First-principles data

Ba2MgAg4Ga3 [P-4m2] was studied in r2SCAN, where its C11 equals 69.6 GPa, its C12 equals 33.8 GPa, its C13 equals 47.4 GPa, its C33 equals 50.9 GPa, its C44 equals 20.8 GPa and its C66 equals 4.3 GPa. Within r²SCAN+rVV10, an I4/mmm ZrAl₃(001)/F4̄3m BAs(110) junction (remark: this method failed a lab check: work of separation) is found to have a W_sep of 1.90 J/m². Within HSE12s+SOC, Ga3AlN3Sb [Cm] (remark: doubtful) is found to have a theoretical direct band gap of 0.524 eV. Within r²SCAN+rVV10, an Im3̄m Ta(110)/P6₃/mmc BN(0001) junction is found to have a shortest distance across the interface of 2.29 Å and an interface dipole (ID) of 1.53 eV. an IrPt₂Sn₄(112̄0) slab [R3̄m] (10.6 Å slab) was studied in HSEsol, where its average DOS within approximately ±0.2 eV of the Fermi level equals 0.371 states/eV per atom. Sc₃ZrCu₂ [P4mm] was studied in r2SCAN, where its interstitial electron count per f.u. equals 0.24. La₆In₂NF [Fm3̄m] was studied in r²SCAN+rVV10, where its C11 equals 124 GPa, its C12 equals 33.1 GPa and its C44 equals 32.2 GPa. C₈H₈N₂S [P1̄] was studied in r²SCAN+rVV10, where its bulk modulus equals 12 GPa. AlGaAs₂ covered by a-In₀.₈Ta₀.₂O₁.₇ was studied in r2SCAN (remark: a learned potential made the glass; this method failed its lab check), where its insulator density equals 6.940 g/cc and its insulator ε∞ equals 4.196. A V_{Sb}⁰ center in Ca₃SbBr₃ [Pm3̄m] (28-atom supercell, referenced to the pure elements) was studied in LDA (remark: doubtful: it includes the strain energy of another functional's geometry), where its defect formation enthalpy ΔHf equals 4.08 eV. Within r2SCAN, La₂Ag₂Ga [C2/m] is found to have a mean Bader charge on lanthanum atoms of 1.35 e, a mean Bader charge on silver atoms of -1.02 e and a mean Bader charge on gallium atoms of -0.67 e. Within HSE06, SbSO [I4/mmm] (remark: doubtful) is found to have a theoretical direct band gap of 1.284 eV. Within PBEsol, Mg₂LaBiO₆ [R3̄] (remark: without LO-TO splitting) is found to have a highest phonon wavenumber at q = 0 (without LO–TO splitting) of 612 cm-1. As measured, BaTiO3 (P4mm) has a formation enthalpy of -1659.8 kJ/mol (298 K). cubic BaTiO₃ was studied in HSE06, where its enthalpy of formation equals -3.22 eV/atom. Positive charge carriers (holes) in K₂Mg₅Sn₃ [I4/mmm] was studied in r²SCAN + SOC (remark: The undoped crystal's own electrons and holes change the coefficient by 10 μV/K or more up to 10²¹ per cm³ at 300 K, up to 10²¹ at 600 K and up to 10²¹ at 900 K, and the second set's often at heavier doping and lower temperature too. Those values, of which some even have their sign reversed, hang on the overlap, and on giving electrons and holes the same relaxation time. r2SCAN can close a real gap. HSE06 gives these bands no gap), where its Seebeck coefficient at 900 K and a carrier concentration of 1e+18 cm⁻³ equals -46 uV/K, its Seebeck coefficient at 900 K and a carrier concentration of 1e+19 cm⁻³ equals -45 uV/K, its Seebeck coefficient at 900 K and a carrier concentration of 1e+20 cm⁻³ equals -38 uV/K and its Seebeck coefficient at 900 K and a carrier concentration of 1e+21 cm⁻³ equals 32 uV/K. InGaTeO₆ [P3̄1c] was studied in r2SCAN, where its C11 equals 327 GPa, its C12 equals 149 GPa, its C13 equals 111 GPa, its C33 equals 222 GPa, its C44 equals 82.7 GPa and its C15 equals 9.0 GPa.